{"compound": "AcAgSO6", "space_group": "P312", "method": "r²SCAN", "ρ_calc [g cm⁻³]": 6.465, "mean distance to the closest neighbouring atom [Å]": 1.816, "unit-cell parameter a [Å]": 5.223, "lattice constant c [Å]": 5.034, "mean S-site bond distance (CN = 6) [Å]": 1.664}
{"compound": "Ca2CuO2Cl", "space_group": "R-3m", "method": "r²SCAN", "V_zz(Ca) [×10²¹ V/m²]": 5.20, "asymmetry parameter of the electric field gradient at Ca": 0.00, "absolute value of eQV_zz/h at the calcium nucleus [MHz]": 5.13, "highest-frequency Ca NQR line [MHz]": 1.10, "V_zz(Cu) [×10²¹ V/m²]": -9.77, "asymmetry parameter of the electric field gradient at Cu": 0.00}
{"compound": "AlLa3S7Zn", "space_group": "P6_3", "system": "La_{Zn} center", "method": "r2SCAN with HSE06 band edges", "charge-state transition level (+/0) referenced to the VBM [eV]": 2.67, "charge-state transition level (+/0) under the CBM [eV]": 0.64, "charge-state transition level (0/-) referenced to the VBM [eV]": 2.74, "charge-state transition level (0/-) under the CBM [eV]": 0.57, "charge-state transition level (-/2-) referenced to the VBM [eV]": 3.28, "charge-state transition level (-/2-) under the CBM [eV]": 0.03}
{"compound": "CMn2Sb", "space_group": "P6_3/mmc", "method": "HSE06", "calculated energy band gap [eV]": 0.0}
{"compound": "Br8I2PaRb", "space_group": "P-1", "method": "r2SCAN+rVV10", "nearest-neighbour I–Br distance [Å]": 2.54, "nearest-neighbour Pa–Br distance [Å]": 2.68, "nearest-neighbour Rb–Br distance [Å]": 3.55}
{"compound": "CaPt3SrZn", "space_group": "R3m", "system": "at 5 GPa", "method": "HSE06", "remark": "without LO-TO splitting", "ω_max(Γ) [cm^-1]": 241}
{"compound": "Au5GeMg", "space_group": "P4/mmm", "method": "r²SCAN", "optical absorption per unit volume of a small spherical particle in water between 400 and 700 nm [μm²/μm³]": 20, "optical absorption per unit volume of a small spherical particle in water between 700 and 1350 nm [μm²/μm³]": 2.4}
{"compound": "Au6MgPd", "space_group": "Fmmm", "method": "r²SCAN", "V_zz(Mg) [×10²¹ V/m²]": -0.13, "asymmetry parameter of the electric field gradient at Mg": 0.85, "absolute value of eQV_zz/h at the magnesium nucleus [MHz]": 0.604, "highest-frequency Mg NQR line [MHz]": 0.164, "V_zz(Pd) [×10²¹ V/m²]": 4.94, "asymmetry parameter of the electric field gradient at Pd": 0.40}
{"compound": "GaLuPt", "space_group": "Pnma", "method": "r²SCAN", "absolute value of eQV_zz/h at the gallium nucleus [MHz]": 36.6, "highest-frequency Ga NQR line [MHz]": 18.4}
{"compound": "BrI5Rb2Tc", "space_group": "I4mm", "method": "r2SCAN+rVV10", "energy above the convex hull [meV/atom]": 6, "atomization energy per atom [eV per atom]": 2.88, "ρ_calc [g cm⁻³]": 4.73, "formation energy with SOC [eV per atom]": -0.978}
{"compound": "Ba2BiBr", "space_group": "C2/m", "method": "r²SCAN", "remark": "doubtful", "static dielectric constant": 15}
{"compound": "magnesium telluride (MgTe)", "space_group": "P4_2/mnm", "method": "r2SCAN+rVV10 and r2SCAN", "Fröhlich coupling constant α for electrons": 0.601, "polaron binding energy for electrons [meV]": 21, "polaron-renormalized electron effective mass [mₑ]": 0.22, "valence-band Fröhlich constant": 1.63, "polaron binding energy E_p (holes) [meV]": 59, "hole polaron effective mass [mₑ]": 1.7}